Computed values

According to r2SCAN+rVV10, Cd₂Cs₂Te₂Se (C2/m) has an effective hole mass parallel to b of 0.43 m₀, a hole eff. mass (15° from ab-plane normal) of 2.0 m₀ and a mh at 15° to [100] of 12 m₀.
At the r2SCAN+rVV10 level, Sb2Te2O7 (C2/m) shows a hole effective mass along a of 0.87 m₀, an effective hole mass parallel to b of 1.4 m₀ and an out-of-plane hole effective mass (⊥ ab) of 20 m₀.
According to r2SCAN+rVV10, BiPbTlCl₆ (P-31c) has a hole effective mass mh* in the (001) plane of 0.88 m₀ and a hole effective mass along c of 0.80 m₀.
At the r²SCAN level, TlYSe₂O₈ (P-3m1) shows a hole effective mass mh* in the (001) plane of 13 m₀ and a hole effective mass along c of 10 m₀.
At the r2SCAN+U level, Cr₂CaO₄ (Cmcm) shows a hole effective mass along a of 4.8 m₀, a hole effective mass along c of 7.2 m₀ and an effective hole mass parallel to b of 8.1 m₀.
At the r²SCAN level, ZrSr₂F₈ (I-42m) shows a hole effective mass mh* in the (001) plane of 8.5 m₀ and a hole effective mass along c of 5.5 m₀.
According to r2SCAN+U, MoHfO₄ (I4₁/amd) has a hole effective mass mh* in the (001) plane of 2.4 m₀ and a hole effective mass along c of 1.5 m₀.
According to r2SCAN+U, VBeSi₂O₆ (C2/c) has a mh at 12° to [100] of 45 m₀ and an effective hole mass parallel to b of 48 m₀.
At the r²SCAN level, Th₂N₂Se (P6₃/mmc) shows a hole effective mass mh* in the (001) plane of 0.66 m₀ and a hole effective mass along c of 20 m₀.
At the r²SCAN level, BiVO4 (C2/c) shows a m*h (∥ [101]) of 1.3 m₀, an effective hole mass parallel to b of 1.5 m₀ and a m*h (∥ [10−1]) of 2.1 m₀.
At the r²SCAN level, YCeAsO₂ (I4mm) shows a hole effective mass mh* in the (001) plane of 0.52 m₀ and a hole effective mass along c of 2.8 m₀.
At the r²SCAN level, NbYO₄ (C2/m) shows an effective hole mass parallel to b of 4.6 m₀ and a hole effective mass along c of 26 m₀.